Calculated properties

Ac2MgAg (Fm-3m); r2SCAN meta-GGA; total magnetic moment 0.00 μB per formula unit
C2MoV (P6_3/mmc, No. 194); r2SCAN meta-GGA; total magnetic moment 0.00 μB per formula unit
Cr2MnSe6Sn (R3, No. 146); TM (remark: another spin order may be lower); total magnetic moment 10.93 μB per formula unit
O4TiV (C2/m, No. 12); r²SCAN+U; total magnetic moment 1.00 μB per formula unit
GaZr2 (I4/mcm, No. 140); rev-vdW-DF2; total magnetic moment 0.00 μB per formula unit
BaMgPb (P4/nmm, No. 129); GGA-PBE; total magnetic moment 0.00 μB per formula unit
EuWO4 (I41/a); GGA-PBEsol; total magnetic moment 7.00 μB per formula unit
Ba24CuHf5O36 (P-1, No. 2); r²SCAN0 (remark: the magnetic order is undecided); total magnetic moment 1.00 μB per formula unit